Calculated properties

| Compound | Symmetry | Functional | Remark | Formation energy per atom [eV atom⁻¹] | lab value |
|---|---|---|---|---|---|
| Fe2CaP2 | I4/mmm | DFT (r2SCAN) | - | -0.76 | - |
| SnHgSTe | P4/mmm | DFT-PBEsol | - | -0.14 | - |
| ZnMn3S2Te2 | R3m | DFT (r2SCAN) | not the ground state | -0.77 | - |
| RhHf3O | Cmcm | DFT (r2SCAN) | - | -1.51 | - |
| Zn3Ba4 | I4/mmm | r²SCAN+rVV10 | - | -0.07 | - |
| ordered Cs0.25Rb0.75I | Cmmm | r²SCAN+rVV10 | - | -1.72 | - |
| Sc4Ni3Ga16 | P4/mmm | DFT (r2SCAN) | - | -0.49 | - |
| TiSnPtSe6 | P312 | rev-vdW-DF2 | - | -0.55 | - |
| InTlCl2 | P213 | r²SCAN+rVV10 | - | -1.08 | - |
| Ca3Ag2Ga9 | Immm | OFR2 | - | -0.42 | - |
| V5Si3 | I4/mcm | DFT-PBEsol | - | -0.64 | formation enthalpy = -400 kJ/mol, or -0.52 eV/atom (298 K) |
| ordered LiTa0.5Nb0.5OsSi | P-4m2 | DFT (r2SCAN) | - | -0.53 | - |
| FeMoF6 | P2/c | r²SCAN+U | - | -2.69 | - |
| CrS2 | Fmm2 | DFT (LDA) | doubtful: it includes the strain energy of another functional's geometry | -0.88 | - |
| Sn2Zr6Si | P-62m | DFT (r2SCAN) | - | -0.68 | - |
| Pd3Nb | P63/mmc | hybrid DFT (HSE06) | - | -0.52 | - |